With DFT (r2SCAN), we obtain for AgIn7 (Fm-3m) a plasma frequency of 8.64 eV, a rms Fermi velocity of 13.3 ×10⁵ m/s and a resistivity times mean free path of 9.17 ×10⁻¹⁶ Ω m².

With hybrid DFT (HSE06), we obtain for UReB3 (P63/mmc) (+1.2% biaxial strain in the (0001) plane) a density of states within about 0.2 eV of the Fermi level of 0.289 states/eV per atom, an energy relative to the unstrained cell of 6.858 meV/atom and a mean in-plane stress, positive in tension of 7.792 GPa.

Calculations on CuMo3 (Pm-3n) with AM05 (remark: doubtful: the average over energy may be far from the value at the Fermi level itself, and can even change the other way) yield a density of states within about 0.2 eV of the Fermi level of 0.773 states/eV per atom.

With r2SCAN+rVV10, we obtain for Br8H2KPu (P-1) a distance to the next valence band of its spin of 0.01 eV.